Li2O [Fm-3m], electrons | r2SCAN + spin-orbit coupling | highest power factor over relaxation time (300 K): 9.6 ×10¹⁰ W/(m K² s) | highest power factor over relaxation time (600 K): 27 ×10¹⁰ W/(m K² s) | highest power factor over relaxation time (900 K): 50 ×10¹⁰ W/(m K² s)
SrBa₃Si₂ [Pmc2₁, no. 26], n-type carriers | r2SCAN + spin-orbit coupling (remark: The undoped crystal's own electrons and holes change the coefficient by 10 μV/K or more up to 10¹⁸ per cm³ at 600 K and up to 10¹⁹ at 900 K, and the second set's often at heavier doping and lower temperature too. Those values hang on the gap, and on giving electrons and holes the same relaxation time. r2SCAN usually makes a gap too narrow. HSE06 gives these bands a gap of 0.60 eV) | highest power factor over relaxation time (300 K): 3.1 ×10¹⁰ W/(m K² s) | highest power factor over relaxation time (900 K): 20 ×10¹⁰ W/(m K² s)
RbPO3 [P21/c], holes | r2SCAN + spin-orbit coupling (remark: The holes are so heavy that they may hop rather than move in bands, which the calculation assumes) | highest power factor over relaxation time (600 K): 4.9 ×10¹⁰ W/(m K² s) | highest power factor over relaxation time (900 K): 4.5 ×10¹⁰ W/(m K² s)
Sb2S3 [R-3m], electrons | HSE06 + spin-orbit coupling | highest power factor over relaxation time (with a coefficient of at least 100 microvolt per K, 900 K): 15 ×10¹⁰ W/(m K² s)
PbBaSi₂O₆ [Cmcm, no. 63], valence-band holes | r2SCAN + spin-orbit coupling | highest power factor over relaxation time (300 K): 12 ×10¹⁰ W/(m K² s) | highest power factor over relaxation time (600 K): 24 ×10¹⁰ W/(m K² s) | highest power factor over relaxation time (900 K): 29 ×10¹⁰ W/(m K² s)
IrP₂ [P2₁/c, no. 14], valence-band holes | HSE06 + spin-orbit coupling | highest power factor over relaxation time (with a coefficient of at least 100 microvolt per K, 300 K): 12 ×10¹⁰ W/(m K² s)
Bi₂TeO₆ [P2₁/c, no. 14], n-type carriers | r2SCAN + spin-orbit coupling | highest power factor over relaxation time (300 K): 16 ×10¹⁰ W/(m K² s) | highest power factor over relaxation time (600 K): 24 ×10¹⁰ W/(m K² s) | highest power factor over relaxation time (900 K): 26 ×10¹⁰ W/(m K² s)
CaF2 [Fm-3m], holes | r2SCAN + spin-orbit coupling | highest power factor over relaxation time (300 K): 38 ×10¹⁰ W/(m K² s) | highest power factor over relaxation time (600 K): 76 ×10¹⁰ W/(m K² s) | highest power factor over relaxation time (900 K): 99 ×10¹⁰ W/(m K² s)
ZrSrSi₃O₉ [P6̄c2, no. 188], n-type carriers | HSE06 + spin-orbit coupling | highest power factor over relaxation time (with a coefficient of at least 100 microvolt per K, 300 K): 2.8 ×10¹⁰ W/(m K² s)
NaBr·2H₂O [P2₁/c, no. 14], valence-band holes | r2SCAN + spin-orbit coupling (remark: The holes are so heavy that they may hop rather than move in bands, which the calculation assumes) | highest power factor over relaxation time (300 K): 3.0 ×10¹⁰ W/(m K² s) | highest power factor over relaxation time (600 K): 2.9 ×10¹⁰ W/(m K² s) | highest power factor over relaxation time (900 K): 3.0 ×10¹⁰ W/(m K² s)
PbP7 [P21/c], electrons | HSE06 + spin-orbit coupling | highest power factor over relaxation time (300 K): 9.7 ×10¹⁰ W/(m K² s) | highest power factor over relaxation time (600 K): 18 ×10¹⁰ W/(m K² s) | highest power factor over relaxation time (900 K): 24 ×10¹⁰ W/(m K² s)
scheelite-type MoCaO₄ [I4₁/a, no. 88], valence-band holes | HSE06 + spin-orbit coupling | highest power factor over relaxation time (300 K): 23 ×10¹⁰ W/(m K² s) | highest power factor over relaxation time (600 K): 34 ×10¹⁰ W/(m K² s) | highest power factor over relaxation time (900 K): 36 ×10¹⁰ W/(m K² s)
GaZn₂AgSe₄ [I4̄2m, no. 121], valence-band holes | r2SCAN + spin-orbit coupling | highest power factor over relaxation time (300 K): 9.5 ×10¹⁰ W/(m K² s) | highest power factor over relaxation time (600 K): 31 ×10¹⁰ W/(m K² s) | highest power factor over relaxation time (900 K): 49 ×10¹⁰ W/(m K² s)
LaOSe [Cmce, no. 64], n-type carriers | HSE06 + spin-orbit coupling | highest power factor over relaxation time (300 K): 90 ×10¹⁰ W/(m K² s) | highest power factor over relaxation time (600 K): 140 ×10¹⁰ W/(m K² s) | highest power factor over relaxation time (900 K): 170 ×10¹⁰ W/(m K² s)
AuCsS [Cmcm, no. 63], n-type carriers | HSE06 + spin-orbit coupling | highest power factor over relaxation time (with a coefficient of at least 100 microvolt per K, 300 K): 4.1 ×10¹⁰ W/(m K² s) | highest power factor over relaxation time (with a coefficient of at least 100 microvolt per K, 600 K): 11 ×10¹⁰ W/(m K² s) | highest power factor over relaxation time (with a coefficient of at least 100 microvolt per K, 900 K): 28 ×10¹⁰ W/(m K² s)
ScY₃O₆ [Cmc2₁, no. 36], n-type carriers | HSE06 + spin-orbit coupling | highest power factor over relaxation time (300 K): 8.3 ×10¹⁰ W/(m K² s) | highest power factor over relaxation time (600 K): 14 ×10¹⁰ W/(m K² s) | highest power factor over relaxation time (900 K): 17 ×10¹⁰ W/(m K² s)
SnHgS [P2₁/m, no. 11], n-type carriers | r2SCAN + spin-orbit coupling (remark: The undoped crystal's own electrons and holes change the coefficient by 10 μV/K or more up to 10²⁰ per cm³ at 300 K, up to 10²⁰ at 600 K and up to 10²⁰ at 900 K, and the second set's often at heavier doping and lower temperature too. Those values, of which some even have their sign reversed, hang on the overlap, and on giving electrons and holes the same relaxation time. r2SCAN can close a real gap. HSE06 gives these bands no gap) | highest power factor over relaxation time (300 K): 14 ×10¹⁰ W/(m K² s) | highest power factor over relaxation time (600 K): 44 ×10¹⁰ W/(m K² s) | highest power factor over relaxation time (900 K): 76 ×10¹⁰ W/(m K² s)
Pt₄BaAs₆ [C2/c, no. 15], valence-band holes | HSE06 + spin-orbit coupling | highest power factor over relaxation time (with a coefficient of at least 100 microvolt per K, 300 K): 12 ×10¹⁰ W/(m K² s)
GaInCu₂Te₄ [I4̄, no. 82], n-type carriers | r2SCAN + spin-orbit coupling (remark: The undoped crystal's own electrons and holes change the coefficient by 10 μV/K or more up to 10¹⁸ per cm³ at 900 K, and the second set's often at heavier doping and lower temperature too. Those values hang on the gap, and on giving electrons and holes the same relaxation time. r2SCAN usually makes a gap too narrow. HSE06 gives these bands a gap of 1.00 eV) | highest power factor over relaxation time (300 K): 9.1 ×10¹⁰ W/(m K² s) | highest power factor over relaxation time (600 K): 31 ×10¹⁰ W/(m K² s) | highest power factor over relaxation time (900 K): 55 ×10¹⁰ W/(m K² s)
AuLaBaTe₂Se [Cmcm, no. 63], valence-band holes | r2SCAN + spin-orbit coupling (remark: The undoped crystal's own electrons and holes change the coefficient by 10 μV/K or more up to 10¹⁸ per cm³ at 900 K, and the second set's often at heavier doping and lower temperature too. Those values hang on the gap, and on giving electrons and holes the same relaxation time. r2SCAN usually makes a gap too narrow. HSE06 gives these bands a gap of 1.31 eV) | highest power factor over relaxation time (300 K): 3.8 ×10¹⁰ W/(m K² s) | highest power factor over relaxation time (600 K): 12 ×10¹⁰ W/(m K² s) | highest power factor over relaxation time (900 K): 22 ×10¹⁰ W/(m K² s)
ScYO₃ [P6₃/mmc, no. 194], valence-band holes | r2SCAN + spin-orbit coupling | highest power factor over relaxation time (300 K): 22 ×10¹⁰ W/(m K² s) | highest power factor over relaxation time (600 K): 51 ×10¹⁰ W/(m K² s)
Zn2SnGeN4 [Pmn21], holes | r2SCAN + spin-orbit coupling (remark: The undoped crystal's own electrons and holes change the coefficient by 10 μV/K or more up to 10¹⁸ per cm³ at 900 K, and the second set's often at heavier doping and lower temperature too. Those values hang on the gap, and on giving electrons and holes the same relaxation time. r2SCAN usually makes a gap too narrow. HSE06 gives these bands a gap of 1.94 eV) | highest power factor over relaxation time (with a coefficient of at least 100 microvolt per K, 300 K): 6.2 ×10¹⁰ W/(m K² s)
AlPt₂Zr₂Sb [I4̄2d, no. 122], valence-band holes | HSE06 + spin-orbit coupling | highest power factor over relaxation time (300 K): 9.5 ×10¹⁰ W/(m K² s) | highest power factor over relaxation time (600 K): 19 ×10¹⁰ W/(m K² s) | highest power factor over relaxation time (900 K): 24 ×10¹⁰ W/(m K² s)
CdCN₃H₆Br₃ [C2/c, no. 15], valence-band holes | r2SCAN + spin-orbit coupling | highest power factor over relaxation time (300 K): 17 ×10¹⁰ W/(m K² s) | highest power factor over relaxation time (600 K): 15 ×10¹⁰ W/(m K² s)
AlBiS₃ [P2₁/c, no. 14], n-type carriers | HSE06 + spin-orbit coupling | highest power factor over relaxation time (300 K): 10 ×10¹⁰ W/(m K² s) | highest power factor over relaxation time (600 K): 14 ×10¹⁰ W/(m K² s) | highest power factor over relaxation time (900 K): 16 ×10¹⁰ W/(m K² s)
Hg3Te2Br2 [I213], electrons | r2SCAN + spin-orbit coupling | highest power factor over relaxation time (300 K): 8.6 ×10¹⁰ W/(m K² s) | highest power factor over relaxation time (600 K): 24 ×10¹⁰ W/(m K² s) | highest power factor over relaxation time (900 K): 44 ×10¹⁰ W/(m K² s)
β-CuI [P3̄m1, no. 164], valence-band holes | r2SCAN + spin-orbit coupling | highest power factor over relaxation time (with a coefficient of at least 100 microvolt per K, 300 K): 3.7 ×10¹⁰ W/(m K² s)
Mg3Cu2Zn2P4 [P-3m1], electrons | r2SCAN + spin-orbit coupling (remark: The undoped crystal's own electrons and holes change the coefficient by 10 μV/K or more up to 10²⁰ per cm³ at 300 K, up to 10²⁰ at 600 K and up to 10²⁰ at 900 K, and the second set's often at heavier doping and lower temperature too. Those values hang on the overlap, and on giving electrons and holes the same relaxation time. r2SCAN can close a real gap. HSE06 gives these bands a gap of 0.13 eV) | highest power factor over relaxation time (300 K): 5.7 ×10¹⁰ W/(m K² s) | highest power factor over relaxation time (600 K): 18 ×10¹⁰ W/(m K² s) | highest power factor over relaxation time (900 K): 36 ×10¹⁰ W/(m K² s)
BaAl2Te4 [P4/nbm], holes | r2SCAN + spin-orbit coupling | highest power factor over relaxation time (300 K): 8.5 ×10¹⁰ W/(m K² s) | highest power factor over relaxation time (600 K): 21 ×10¹⁰ W/(m K² s) | highest power factor over relaxation time (900 K): 27 ×10¹⁰ W/(m K² s)
LiRb₂AsO₄ [Cmc2₁, no. 36], n-type carriers | r2SCAN + spin-orbit coupling | highest power factor over relaxation time (300 K): 2.8 ×10¹⁰ W/(m K² s) | highest power factor over relaxation time (600 K): 7.8 ×10¹⁰ W/(m K² s) | highest power factor over relaxation time (900 K): 14 ×10¹⁰ W/(m K² s)
tetragonal SnSrO₃ [I4/mcm, no. 140], n-type carriers | HSE06 + spin-orbit coupling | highest power factor over relaxation time (300 K): 2.3 ×10¹⁰ W/(m K² s) | highest power factor over relaxation time (600 K): 6.3 ×10¹⁰ W/(m K² s) | highest power factor over relaxation time (900 K): 11 ×10¹⁰ W/(m K² s)
SiAsSe [Pnna, no. 52], valence-band holes | HSE06 + spin-orbit coupling | highest power factor over relaxation time (300 K): 14 ×10¹⁰ W/(m K² s) | highest power factor over relaxation time (600 K): 20 ×10¹⁰ W/(m K² s) | highest power factor over relaxation time (900 K): 22 ×10¹⁰ W/(m K² s)